Simulation summary

Crystal, Space group, Method, Result
CaFe₂CmO₆, #2, HSE, magnitude of the largest Cm magnetic moment within an atomic sphere 6.43 μ_B; maximum absolute site-projected moment within Fe spheres 3.90 μ_B
LiVSi2O6, C2/c, HSE, maximum absolute site-projected moment within V spheres 1.50 μ_B
KHg₂RuBr₈, #2, HSE, maximum absolute site-projected moment within Ru spheres 0.80 μ_B
CsMn3O6, C2/m, HSE, maximum absolute site-projected moment within Mn spheres 3.32 μ_B
Cu₄MgGa₂Al₂O₄(AsO₄)₄, #1, HSE, maximum absolute site-projected moment within Cu spheres 0.77 μ_B
Na2Cu2Si4O11, P-1, HSE, maximum absolute site-projected moment within Cu spheres 0.77 μ_B
Na₂AgP₂O₇, #15, HSE, maximum absolute site-projected moment within Ag spheres 0.53 μ_B
CoSiF₆·6H₂O, #2, HSE, maximum absolute site-projected moment within Co spheres 2.66 μ_B
PbCo(SO₄)₂, #12, HSE, maximum absolute site-projected moment within Co spheres 2.65 μ_B
CrMoO₄, #109, HSE, maximum absolute site-projected moment within Cr spheres 2.46 μ_B; maximum absolute site-projected moment within Mo spheres 0.60 μ_B
MoF₄, #136, HSE, maximum absolute site-projected moment within Mo spheres 0.97 μ_B
double perovskite Ca₂CoReO₆, -, HSE, maximum absolute site-projected moment within Co spheres 2.60 μ_B; maximum absolute site-projected moment within Re spheres 0.41 μ_B
Co5(P2O7)4, P-1, HSE, maximum absolute site-projected moment within Co spheres 3.06 μ_B; maximum absolute site-projected moment within O spheres 0.17 μ_B
CsNaV2Br8, R-3, HSE, maximum absolute site-projected moment within V spheres 1.75 μ_B
YVF₅, #15, HSE, maximum absolute site-projected moment within V spheres 2.25 μ_B
Na₂CuScF₇, #62, HSE, maximum absolute site-projected moment within Cu spheres 0.83 μ_B